Simulation summary

At the r2SCAN meta-GGA level, NiPdZnGa [F-43m, No. 216] shows an energy above hull (E_hull) of 80 meV per atom, an energy of cohesion of 3.68 eV atom⁻¹, a D(E_F) of 0.44 per eV per atom, a band value of the electronic specific heat coefficient of 4.12 mJ/(mol K²) and a mass per unit volume of 9.56 g/cm³.
At the r2SCAN meta-GGA level, Cr2Ir [Fd-3m, No. 227] shows an energy above hull (E_hull) of 212 meV per atom, an energy of cohesion of 4.65 eV atom⁻¹, a D(E_F) of 0.63 per eV per atom, a band value of the electronic specific heat coefficient of 4.44 mJ/(mol K²), a mass per unit volume of 13.5 g/cm³ and a SOC-corrected formation energy of 0.049 eV atom⁻¹.
At the r2SCAN meta-GGA level, Y2CoPt4Ge3 [P-4m2, No. 115] shows an energy above hull (E_hull) of 50 meV per atom, an energy of cohesion of 5.60 eV atom⁻¹, a D(E_F) of 0.53 per eV per atom, a band value of the electronic specific heat coefficient of 12.4 mJ/(mol K²), a mass per unit volume of 11.34 g/cm³ and a SOC-corrected formation energy of -0.850 eV atom⁻¹.
At the r2SCAN meta-GGA level, La2YGaN [P4/mmm] shows an energy above hull (E_hull) of 108 meV per atom, an energy of cohesion of 4.90 eV atom⁻¹, a D(E_F) of 0.42 per eV per atom, a band value of the electronic specific heat coefficient of 4.90 mJ/(mol K²) and a mass per unit volume of 6.09 g/cm³.
At the r2SCAN meta-GGA level, Fe3ZnAl4 [P4/mmm] shows an energy above hull (E_hull) of 56 meV per atom, an energy of cohesion of 3.89 eV atom⁻¹, a D(E_F) of 0.45 per eV per atom, a band value of the electronic specific heat coefficient of 8.40 mJ/(mol K²) and a mass per unit volume of 5.39 g/cm³.
At the r2SCAN meta-GGA level, ScIn2 [Pnma] shows an energy above hull (E_hull) of 53 meV per atom, an energy of cohesion of 3.36 eV atom⁻¹, a D(E_F) of 0.70 per eV per atom, a band value of the electronic specific heat coefficient of 4.92 mJ/(mol K²) and a mass per unit volume of 6.63 g/cm³.
According to r2SCAN meta-GGA, Ca2Pd3Si5 [Ibam, No. 72] has an energy above hull (E_hull) of 9 meV per atom, an energy of cohesion of 4.66 eV atom⁻¹, a D(E_F) of 0.30 per eV per atom, a band value of the electronic specific heat coefficient of 7.1 mJ/(mol K²) and a mass per unit volume of 5.20 g/cm³.
At the r2SCAN meta-GGA level, YMg2Ga [P4/mmm, No. 123] shows an energy above hull (E_hull) of 114 meV per atom, an energy of cohesion of 2.92 eV atom⁻¹, a D(E_F) of 0.44 per eV per atom, a band value of the electronic specific heat coefficient of 4.12 mJ/(mol K²) and a mass per unit volume of 3.85 g/cm³.
At the r2SCAN meta-GGA level, CaAgTl [P-6m2] shows an energy above hull (E_hull) of 3 meV per atom, an energy of cohesion of 2.70 eV atom⁻¹, a D(E_F) of 0.45 per eV per atom, a band value of the electronic specific heat coefficient of 3.21 mJ/(mol K²), a mass per unit volume of 7.78 g/cm³ and a SOC-corrected formation energy of -0.385 eV atom⁻¹.
At the r2SCAN meta-GGA level, PtCu4Ga [P-3m1, No. 164] shows an energy above hull (E_hull) of 68 meV per atom, an energy of cohesion of 4.18 eV atom⁻¹, a D(E_F) of 0.32 per eV per atom, a band value of the electronic specific heat coefficient of 4.50 mJ/(mol K²), a mass per unit volume of 11.36 g/cm³ and a SOC-corrected formation energy of -0.159 eV atom⁻¹.
At the r2SCAN meta-GGA level, Ta2MnFeIr2Zn2 [P-4m2, No. 115] shows an energy above hull (E_hull) of 54 meV per atom, an energy of cohesion of 5.47 eV atom⁻¹, a D(E_F) of 0.53 per eV per atom, a band value of the electronic specific heat coefficient of 10.00 mJ/(mol K²), a mass per unit volume of 14.09 g/cm³ and a SOC-corrected formation energy of -0.348 eV atom⁻¹.
At the r2SCAN meta-GGA level, La2ZrRh4Sb3 [P-4m2, No. 115] shows an energy above hull (E_hull) of 81 meV per atom, an energy of cohesion of 5.28 eV atom⁻¹, a D(E_F) of 0.73 per eV per atom, a band value of the electronic specific heat coefficient of 17.2 mJ/(mol K²), a mass per unit volume of 8.77 g/cm³ and a SOC-corrected formation energy of -0.979 eV atom⁻¹.
According to r2SCAN meta-GGA, Ba2Au5Sn3 [Ibam, No. 72] has an energy above hull (E_hull) of 12 meV per atom, an energy of cohesion of 3.70 eV atom⁻¹, a D(E_F) of 0.43 per eV per atom, a band value of the electronic specific heat coefficient of 10.2 mJ/(mol K²), a mass per unit volume of 10.4 g/cm³ and a SOC-corrected formation energy of -0.608 eV atom⁻¹.
At the r2SCAN meta-GGA level, Zr3Pd2N [Cmmm, No. 65] shows an energy above hull (E_hull) of 93 meV per atom, an energy of cohesion of 6.04 eV atom⁻¹, a D(E_F) of 0.64 per eV per atom, a band value of the electronic specific heat coefficient of 9.06 mJ/(mol K²) and a mass per unit volume of 8.35 g/cm³.
According to r2SCAN meta-GGA, Y5RuCu4 [P4/mmm, No. 123] has an energy above hull (E_hull) of 14 meV per atom, an energy of cohesion of 4.50 eV atom⁻¹, a D(E_F) of 0.60 per eV per atom, a band value of the electronic specific heat coefficient of 14.2 mJ/(mol K²) and a mass per unit volume of 6.46 g/cm³.
According to r2SCAN meta-GGA, YCu2Ga [P6_3/mmc, No. 194] has an energy above hull (E_hull) of 56 meV per atom, an energy of cohesion of 4.08 eV atom⁻¹, a D(E_F) of 0.57 per eV per atom, a band value of the electronic specific heat coefficient of 5.32 mJ/(mol K²) and a mass per unit volume of 6.97 g/cm³.
According to r2SCAN meta-GGA, MgGaN [P4/nmm, No. 129] has an energy above hull (E_hull) of 70 meV per atom, an energy of cohesion of 3.70 eV atom⁻¹, a D(E_F) of 0.09 per eV per atom, a band value of the electronic specific heat coefficient of 0.60 mJ/(mol K²) and a mass per unit volume of 4.78 g/cm³.
According to r2SCAN meta-GGA, Mg4VRh5 [P4/mmm, No. 123] has an energy above hull (E_hull) of 43 meV per atom, an energy of cohesion of 4.37 eV atom⁻¹, a D(E_F) of 0.52 per eV per atom, a band value of the electronic specific heat coefficient of 12.3 mJ/(mol K²) and a mass per unit volume of 7.60 g/cm³.
According to r2SCAN meta-GGA, Sr2Pt3AgIn4 [P-4m2] has an energy above hull (E_hull) of 40 meV per atom, an energy of cohesion of 4.00 eV atom⁻¹, a D(E_F) of 0.47 per eV per atom, a band value of the electronic specific heat coefficient of 11.1 mJ/(mol K²), a mass per unit volume of 9.25 g/cm³ and a SOC-corrected formation energy of -0.673 eV atom⁻¹.
According to r2SCAN meta-GGA, V3Cr8Al [P3m1, No. 156] has an energy above hull (E_hull) of 290 meV per atom, an energy of cohesion of 3.59 eV atom⁻¹, a D(E_F) of 0.61 per eV per atom, a band value of the electronic specific heat coefficient of 17.2 mJ/(mol K²) and a mass per unit volume of 6.66 g/cm³.
At the r2SCAN meta-GGA level, Sr3Pt7Sn2 [R-3m] shows an energy above hull (E_hull) of 73 meV per atom, an energy of cohesion of 5.10 eV atom⁻¹, a D(E_F) of 0.34 per eV per atom, a band value of the electronic specific heat coefficient of 9.6 mJ/(mol K²), a mass per unit volume of 12.54 g/cm³ and a SOC-corrected formation energy of -0.763 eV atom⁻¹.
According to r2SCAN meta-GGA, TiTaVRh [P4mm] has an energy above hull (E_hull) of 51 meV per atom, an energy of cohesion of 6.11 eV atom⁻¹, a D(E_F) of 0.53 per eV per atom, a band value of the electronic specific heat coefficient of 4.96 mJ/(mol K²), a mass per unit volume of 10.39 g/cm³ and a SOC-corrected formation energy of -0.421 eV atom⁻¹.
At the r2SCAN meta-GGA level, V2RuPt8 [C2/m, No. 12] shows an energy above hull (E_hull) of 65 meV per atom, an energy of cohesion of 5.89 eV atom⁻¹, a D(E_F) of 0.87 per eV per atom, a band value of the electronic specific heat coefficient of 22.7 mJ/(mol K²), a mass per unit volume of 17.99 g/cm³ and a SOC-corrected formation energy of -0.325 eV atom⁻¹.
At the r2SCAN meta-GGA level, Nb4SnB3 [P6_3/mmc, No. 194] shows an energy above hull (E_hull) of 91 meV per atom, an energy of cohesion of 6.53 eV atom⁻¹, a D(E_F) of 0.23 per eV per atom, a band value of the electronic specific heat coefficient of 4.24 mJ/(mol K²), a mass per unit volume of 7.58 g/cm³ and a SOC-corrected formation energy of -0.589 eV atom⁻¹.